Ru2ZnP (P4/mmm, #123) was studied in rev-vdW-DF2, where its unit cell volume equals 51.82 Å³, its number of atoms in the cell equals 4 and its volume per atom equals 12.96 Å³.
NaMgAu (Pnma, #62) was studied in r²SCAN, where its volume of the conventional unit cell (Z = 4) equals 267.4 Å³.
Within r2SCAN+U, NaLiCa2Mn2V4(PO4)6 (C2/m, #12) is found to have a unit cell volume of 944.0 Å³ and a number of formula units Z of 2.
Within GGA-PBEsol, NaSb (P4/mmm, #123) is found to have a conventional cell volume (Z = 1) of 51.14 Å³ and a volume per atom of 25.57 Å³.
CuC2S2O6F6 (P-1, #2) was studied in r2SCAN+rVV10, where its unit cell volume (Z = 1) equals 207.7 Å³ and its volume per atom equals 12.22 Å³.
PdF4 (Fdd2, #43) was studied in HSE03 (remark: doubtful), where its unit cell volume equals 524.1 Å³ and its number of atoms in the cell equals 40.
Within r2SCAN+rVV10, In2SiSe5 (Pnnm, #58) is found to have a unit cell volume of 917.4 Å³, a number of formula units Z of 4 and a volume per atom of 28.67 Å³.
HoPtAl (Pnma) was studied in r²SCAN, where its unit cell volume (Z = 4) equals 231.2 Å³.
Within AM05, MgCo3Al2 (P4/mmm, #123) is found to have a volume of the unit cell of 71.33 Å³ and a number of atoms in the cell of 6.
BiNS2Cl6 (Immm, #71) was studied in r2SCAN+D3(BJ), where its unit cell volume equals 522.3 Å³, its number of atoms in the cell equals 20 and its volume per atom equals 26.11 Å³.
Within r²SCAN, Sc2Hf3N4 (P-3m1, #164) is found to have a unit-cell volume (9 atoms) of 114.9 Å³.
Within r²SCAN, Li7NBr4 (Imm2, #44) is found to have a unit cell volume (24 atoms) of 452.4 Å³.